Y<sub>2</sub>Rh<sub>3</sub>Ga in R-3m | r²SCAN | 4p-projected electron count per Ga site in the occupied bands: 2.2 | centre of gravity of the occupied Ga 4p states with respect to the Fermi energy: -3.24 eV
Sr<sub>4</sub>Bi<sub>2</sub>O<sub>9</sub> in P2<sub>1</sub>/c, native bismuth interstitial, μ<sub>i</sub> fixed by the host's decomposition phases | r2SCAN with HSE06 band edges (remark: further charges may be stable) | formation energy E<sub>f</sub> of the defect with charge +1 for a Fermi level at the top of the valence band: 1.52 eV
luzonite Ga<sub>3</sub>AlAs<sub>4</sub> in P-43m, antisite arsenic on the aluminum sublattice | DD-RSH-CAM | zero-phonon line (ZPL) for hole capture at q = 0: 1.11 eV | Franck-Condon shift d<sub>FC</sub> for capture of a hole by a center of charge 0: 0.14 eV | mean phonon energy of the q → q + 1 hole-capture transition with q = 0: 25 meV | lower-bound Huang-Rhys factor for capture of a hole by the defect with charge 0: 5.9 | classical NMP hole-capture barrier (initial charge state 0): 1.63 eV | luminescence band maximum for radiative capture of a hole by the defect with charge 0: 0.97 eV
Co4Ni in Immm | GGA-PBEsol | atomic volume: 10 Å^3/atom
thiospinel CuRh<sub>2</sub>S<sub>4</sub> | r2SCANh | magnetization M: 0.1 μB per atom
W<sub>2</sub>Si in P-3m1 | BEEF-vdW | atomic volume: 15 Å^3/atom
MnP-type iridium monosilicide | r2SCAN, from the Fermi surface | ⟨ħω_p⟩: 3.88 eV
Sr<sub>3</sub>CuTa<sub>2</sub>O<sub>9</sub> in C2/m | HSE06 | calculated smallest direct gap: 3.93 eV | calculated electronic band gap E<sub>g</sub> with SOC included: 3.79 eV
ScSb3S2Se2Te2 in Cm | rev-vdW-DF2 | average electron effective mass: 0.36 m_e
Ge<sub>24</sub>S<sub>16</sub>Se<sub>60</sub> glass | r2SCAN+rVV10 (remark: a learned potential made the glass; this method failed its lab check; its conductivities tend to be low) | thermal conductivity (Allen-Feldman, 100 K): 0.118 W m-1 K-1 | thermal conductivity (Allen-Feldman, 150 K): 0.126 W m-1 K-1 | thermal conductivity (Allen-Feldman, 200 K): 0.129 W m-1 K-1 | thermal conductivity (Allen-Feldman, 250 K): 0.131 W m-1 K-1 | thermal conductivity (Allen-Feldman, 400 K): 0.133 W m-1 K-1 | thermal conductivity (Allen-Feldman, 500 K): 0.134 W m-1 K-1
Al<sub>0.57</sub>Zn<sub>0.37</sub>Si<sub>0.06</sub>O<sub>1.345</sub> glass | r2SCAN+rVV10 (remark: a learned potential made the glass) | specific heat capacity in the harmonic approximation at 500 K: 0.794 J/g·K | specific heat capacity in the harmonic approximation at 600 K: 0.831 J/g·K
CaPd<sub>2</sub>SiAs in I4mm | r²SCAN | imaginary part of the interband dielectric function at 3 eV: 10 | imaginary part of the interband dielectric function at 5 eV: 5.8
Sr2CoScO6 in C2/m | r²SCAN | Curie point temperature: 170 K | MFA critical temperature T<sub>c</sub>: 213 K | Curie–Weiss temperature: 206 K | magnon energy bandwidth: 91 meV
yttrium disulfide in Pnma | r2SCAN shifted to the HSE06 gap | refractive index in the long-wavelength limit: 2.81 | high-frequency dielectric constant ε<sub>∞</sub>: 7.87 | index of refraction n for 589 nm light: 3.07 | static electronic birefringence: 0.372 | 589 nm birefringence: 0.556 | direct absorption onset at α = 1 μm⁻¹: 2.72 eV
HgGa4Sb4Te in R3m, +2% uniaxial strain along [11-20], other dimensions held | r²SCAN (remark: doubtful: differences from other cells or methods may come from unequal k-meshes, smearings or other settings) | lowest q = 0 optical phonon frequency ν<sub>opt</sub> (minus sign if imaginary): 21.39 cm-1
CdCON<sub>2</sub>H<sub>4</sub>Cl<sub>2</sub> in P-1, fluorine at the oxygen position | HSE06 | (+1/−1) level relative to the valence band maximum: 3.20 eV | (+1/−1) level's depth below the conduction band minimum: 2.06 eV
ScAu<sub>2</sub>Zn in P4/mmm | r²SCAN | d<sub>NN</sub>(Au–Zn): 2.77 angstrom | d<sub>NN</sub>(Sc–Au): 2.90 angstrom
Ag7Se in Fm-3m | r²SCAN | d<sub>NN</sub>(Ag–Ag): 2.93 angstrom | d<sub>NN</sub>(Ag–Se): 2.93 angstrom
ZnCd<sub>4</sub>S<sub>2</sub>Se<sub>3</sub> in R3m, (0001) in-plane biaxial strain of -1% | GGA-PBEsol | lowest q = 0 optical phonon frequency ν<sub>opt</sub> (minus sign if imaginary): 24.70 cm-1
VCrP2 in Pmc21 | r²SCAN | rigidity modulus: 100 GPa | Young's modulus E: 228 GPa | ν: 0.13 | density ρ: 4.84 g cm⁻³ | bulk modulus (K): 103 GPa | elastic anisotropy (universal index): 0.57
magnesium zirconate in R-3, (11-20) surface plane, 5.3 Å thick | HSE06 | surface energy σ: 1.1 J m-2
In4As3P in Pmm2 | r2SCAN+rVV10 | bulk modulus B<sub>0</sub>: 63 GPa
Pb2VO4 in I4/mmm | r2SCAN+rVV10 | magnetization M: 0.1 μB per atom
RbTl<sub>2</sub>NpCl<sub>6</sub> in R3 | r2SCAN+rVV10 | atomic volume: 34 Å^3/atom
C<sub>10</sub>H<sub>8</sub>Br<sub>2</sub>CdN<sub>2</sub> in C2/c | r2SCAN+rVV10 | electric field gradient V<sub>zz</sub> at Br: -14.4 ×10²¹ V/m² | η of the EFG at Br: 0.66 | Br quadrupolar coupling constant C<sub>Q</sub> (absolute value): 107 MHz | highest nuclear quadrupole resonance frequency of bromine: 57.3 MHz
Fe<sub>4</sub>IrNiGe<sub>2</sub> in P-4m2 | GGA-PBEsol | density ρ: 10.78 g cm⁻³ | ⟨d<sub>NN</sub>⟩: 2.476 angstrom | lattice parameter a: 3.908 angstrom | lattice parameter c: 6.251 angstrom | mean Ni-site bond distance (CN = 8): 2.463 angstrom
Ba<sub>2</sub>Sr<sub>3</sub>Si<sub>4</sub> in P2<sub>1</sub>/c | r²SCAN | d<sub>NN</sub>(Si–Si): 2.35 angstrom | d<sub>NN</sub>(Sr–Si): 3.22 angstrom | d<sub>NN</sub>(Ba–Si): 3.41 angstrom
ullmannite-type PdSbS | r²SCAN | 3p-projected electron count per S site in the occupied bands: 4.6 | centre of gravity of the occupied S 3p states with respect to the Fermi energy: -3.94 eV
ScFeAl in Imma | GGA-PBEsol | density ρ: 4.62 g cm⁻³ | energy above the convex hull of competing phases: 12 meV atom⁻¹ | density of states at the Fermi energy: 0.86 per eV per atom
Pd<sub>8</sub>Au<sub>2</sub>Ge in C2/m | r²SCAN | Bader volume averaged over Pd sites: 15.2 Å3 | Bader volume averaged over Au sites: 17.5 Å3 | Bader volume averaged over Ge sites: 12.5 Å3
chalcopyrite CaGeN<sub>2</sub> | r²SCAN | second-order elastic constant C<sub>11</sub>: 312 GPa | second-order elastic constant C<sub>12</sub>: 75.1 GPa | second-order elastic constant C<sub>13</sub>: 95.6 GPa | second-order elastic constant C<sub>33</sub>: 114 GPa | second-order elastic constant C<sub>44</sub>: 90.0 GPa | second-order elastic constant C<sub>66</sub>: 14.6 GPa
lithium rubidium sulfate in P2<sub>1</sub>/c | r²SCAN | second-order elastic constant C<sub>11</sub>: 62.0 GPa | second-order elastic constant C<sub>12</sub>: 25.0 GPa | second-order elastic constant C<sub>13</sub>: 24.6 GPa | second-order elastic constant C<sub>22</sub>: 46.2 GPa | second-order elastic constant C<sub>23</sub>: 24.1 GPa | second-order elastic constant C<sub>33</sub>: 57.2 GPa